Computed values

When CdRh2In in Fm-3m is calculated with HSE, the density of states within about 0.2 eV of the Fermi level is 0.291 states/eV per atom and the mean Fermi velocity is 7.600 10⁵ m/s.
When LiRuF6 in #148 is calculated with r2SCAN shifted to the HSE06 gap, the onset of direct absorption at 1 per μm is 3.76 eV, the calculated onset above band gap is 0.13 eV, the onset of direct absorption at 10 per μm is 3.90 eV, the direct absorption at 589 nm is 0.00 per μm and the efficiency of an ideal solar cell 0.5 μm thick by direct absorption is 0.4 %.
We ran HSE06+D3(BJ) on VSeS in #6 (ferromagnetic) and found that its largest spin moment on one atom is 1.420 μB.
We ran HSE on Rb3CePu2Te6 in #12 and found that its calculated band gap is 2.19 eV.
When C9H6O3W in #11 is calculated with r2SCAN+rVV10, the field gradient Vzz (W) is -3.70 ×10²¹ V/m² and the field gradient's asymmetry (W) is 0.74.
We ran r2SCAN with HSE06 band edges on an indium vacancy (V_{In}) in cubic spinel ZnIn2S4 (growth conditions most conducive to defect formation) (remark: further charges may be stable) and found that its formation energy with Fermi level in mid gap is 2.63 eV.
We ran r²SCAN on Nb4Pt5Ge5 in #82 and found that its energy above hull is 2 meV/atom, its cohesive energy is 5.82 eV/atom, its density is 10.5 g/cm³ and its formation energy with spin-orbit coupling is -0.564 eV/atom.
We ran r2SCAN shifted to the HSE06 gap on Ca4HoO(BO3)3 in #8 (remark: 4f levels left out) and found that its onset of direct absorption at 1 per μm is 6.94 eV, its calculated onset above band gap is 0.70 eV, its onset of direct absorption at 10 per μm is 7.63 eV, its direct absorption at 589 nm is 0.00 per μm and its efficiency of an ideal solar cell 0.5 μm thick by direct absorption is 0.0 %.